Within r2SCAN meta-GGA, GdMoN3 in C2/c is found to have a phonon cut-off frequency ν_max of 997 cm⁻¹, a highest long-wavelength LO phonon frequency ωLO of 994 cm⁻¹, a mean vibrational frequency of 379 cm⁻¹, a Debye temperature from the mean phonon frequency of 728 K, a largest phonon DOS gap of 158 cm⁻¹ and a zero-point energy of 70.5 meV atom⁻¹.

In4Se3S in P6_3mc, No. 186 was studied in r2SCAN+rVV10, where its phonon cut-off frequency ν_max equals 294 cm⁻¹, its mean vibrational frequency equals 142 cm⁻¹, its Debye temperature from the mean phonon frequency equals 273 K, its largest phonon DOS gap equals 34 cm⁻¹, its zero-point energy equals 26.5 meV atom⁻¹ and its cv at 298 K equals 0.261 J/(g K).

Within r2SCAN meta-GGA, Sr2CuTe2F2 in P-4m2 is found to have a phonon cut-off frequency ν_max of 312 cm⁻¹, a mean vibrational frequency of 151 cm⁻¹, a Debye temperature from the mean phonon frequency of 290 K, a largest phonon DOS gap of 23 cm⁻¹, a zero-point energy of 28.1 meV atom⁻¹ and a cv at 298 K of 0.311 J/(g K).

Within r2SCAN+U, LuV2O6 in P-1, No. 2 is found to have a phonon cut-off frequency ν_max of 928 cm⁻¹, a highest long-wavelength LO phonon frequency ωLO of 917 cm⁻¹, a mean vibrational frequency of 390 cm⁻¹, a Debye temperature from the mean phonon frequency of 748 K, a largest phonon DOS gap of 0 cm⁻¹ and a zero-point energy of 72.5 meV atom⁻¹.

Within r2SCAN meta-GGA, rhombohedral yttrium oxyfluoride in R-3m, No. 166 is found to have a phonon cut-off frequency ν_max of 601 cm⁻¹, a highest long-wavelength LO phonon frequency ωLO of 601 cm⁻¹, a mean vibrational frequency of 302 cm⁻¹, a Debye temperature from the mean phonon frequency of 580 K, a largest phonon DOS gap of 0 cm⁻¹ and a zero-point energy of 56.2 meV atom⁻¹.

Sr2Rh5B4 in Fmmm was studied in r2SCAN meta-GGA, where its phonon cut-off frequency ν_max equals 668 cm⁻¹, its mean vibrational frequency equals 273 cm⁻¹, its Debye temperature from the mean phonon frequency equals 524 K, its largest phonon DOS gap equals 77 cm⁻¹, its zero-point energy equals 50.8 meV atom⁻¹ and its cv at 298 K equals 0.315 J/(g K).

AgMn3O8 in C2/m, No. 12 was studied in r2SCAN+U (remark: may be too low, without LO-TO splitting), where its phonon cut-off frequency ν_max equals 864 cm⁻¹.

Mg2Si5N8 in Cc, No. 9 was studied in r2SCAN meta-GGA, where its phonon cut-off frequency ν_max equals 1124 cm⁻¹, its highest long-wavelength LO phonon frequency ωLO equals 1124 cm⁻¹, its mean vibrational frequency equals 564 cm⁻¹, its Debye temperature from the mean phonon frequency equals 1082 K, its largest phonon DOS gap equals 8 cm⁻¹ and its zero-point energy equals 104.9 meV atom⁻¹.